formula & space group & functional & remark & result \\
\hline
Ge₂Sb₂O & Cmc2₁ & LDA & doubtful: it relaxed to a cell whose proportions differ from the given one's by over 8% & electronic DOS in a window of about ±0.2 eV centered on the Fermi energy 0.175 states/eV per atom \\
Li₂UCl₆ & P3̄1c & r²SCAN+rVV10 shifted to the HSE06 gap & - & ordinary refractive index at 589 nm 1.79; n (E ∥ c, λ = 589 nm) 1.74 \\